Computed values

| crystal | symmetry | case | functional | remark | surface energy per unit area [J m-2] |
|---|---|---|---|---|---|
| Mn2BeB | Amm2 | (100) surface | r²SCAN | - | 2.62 |
| Cs$_3$TlCu$_4$Ge$_4$Se$_{12}$ (110) surface | P4cc | - | r²SCAN | - | 0.20 |
| NdOs4B4 | P42/n | (001) surface, ending in Os2B2 over Nd | r²SCAN | - | 3.03 |
| Gd$_4$Si$_3$S$_{12}$ (10$\bar{2}$) surface | P2$_1$/c | - | r²SCAN | perhaps lowered by a distortion | 0.52 |